{"formula": "Tl2TeO6", "sg": "P312", "xc": "r²SCAN", "formation energy from the elements [eV atom⁻¹]": -0.86}
{"formula": "C7Re2Sc5", "sg": "Cmmm", "xc": "r²SCAN+rVV10", "formation energy from the elements [eV atom⁻¹]": -0.63}
{"formula": "NaNi3O6", "sg": "C2/m", "xc": "r²SCAN+U", "formation energy from the elements [eV atom⁻¹]": -1.04}
{"formula": "Cl5Cs3Mn", "sg": "I4/mcm", "xc": "r²SCAN+rVV10", "formation energy from the elements [eV atom⁻¹]": -2.16}
{"formula": "CN2ReTh", "sg": "P4/mmm", "xc": "r²SCAN+rVV10", "formation energy from the elements [eV atom⁻¹]": -0.59}
{"formula": "β-NaFeO2-type MgN2Sn", "xc": "r²SCAN+rVV10", "formation energy from the elements [eV atom⁻¹]": -0.56}
{"formula": "AcHO", "sg": "R-3m", "xc": "r²SCAN", "formation energy from the elements [eV atom⁻¹]": -2.36}
{"formula": "IRhRuY2", "sg": "P6_3mc", "xc": "r²SCAN+rVV10", "formation energy from the elements [eV atom⁻¹]": -0.75}